{"compound": "orthorhombic Ca2Ag3Zn", "space_group": "Fmmm", "method": "r2SCAN", "unit-cell volume [Å³]": 1103, "number of atoms in the cell": 48, "volume per atom [Å³]": 22.98}
{"compound": "CuTl2PSe2", "space_group": "I-4m2", "method": "PBEsol", "unit-cell volume [Å³]": 309.8, "number of formula units Z": 2}
{"compound": "monoclinic Na3AgAu2Bi2", "space_group": "C2/m", "method": "r2SCAN+rVV10", "unit-cell volume (Z = 2) [Å³]": 405.3}
{"compound": "orthorhombic Gd4N2Se3", "space_group": "Pnnm", "method": "PBE+U", "unit-cell volume (Z = 2) [Å³]": 420.8}
{"compound": "trigonal In6N5P", "space_group": "P31m", "method": "PBEsol", "unit-cell volume [Å³]": 202.2, "number of formula units Z": 1}
{"compound": "Cr3FeAl4", "space_group": "P4/mmm", "method": "PBEsol", "remark": "not the ground state", "unit-cell volume [Å³]": 104.2, "number of formula units Z": 1}
{"compound": "Be5Zn", "space_group": "F-43m", "method": "TPSS", "unit-cell volume [Å³]": 215.5, "number of atoms in the cell": 24}
{"compound": "monoclinic RbNb2MoRe3Te6", "space_group": "Pm", "method": "r2SCAN", "unit-cell volume [Å³]": 395.6, "number of atoms in the cell": 13}
{"compound": "Li2Pd3SO8", "space_group": "R-3m", "method": "MACE-MPA-0 (machine-learned potential)", "unit-cell volume (hexagonal axes) [Å³]": 487.2, "number of atoms in the cell": 42}
{"compound": "monoclinic ordered CaI0.25Br1.75", "space_group": "Cm", "method": "r2SCAN", "unit-cell volume [Å³]": 819.4, "number of atoms in the cell": 24}
{"compound": "KBH4", "space_group": "P42/nmc", "method": "PBEsol", "unit-cell volume [Å³]": 140.1, "number of atoms in the cell": 12, "volume per atom [Å³]": 11.68}
{"compound": "orthorhombic ordered PbZr0.5Ti0.5O3", "space_group": "Amm2", "method": "MACE-MPA-0 (machine-learned potential)", "unit-cell volume [Å³]": 297.6, "number of atoms in the cell": 20}